At the HSE06 + SOC level, In0.375Ga0.625As/In0.4375Al0.5625As0.1875P0.8125 on GaAs(001) shows a CBO (In0.4375Al0.5625As0.1875P0.8125 − In0.375Ga0.625As) of 0.480 eV, a VBO (In0.375Ga0.625As − In0.4375Al0.5625As0.1875P0.8125) of 0.804 eV, a theoretical Eg(In0.375Ga0.625As) of 0.823 eV and a theoretical Eg(In0.4375Al0.5625As0.1875P0.8125) of 2.11 eV.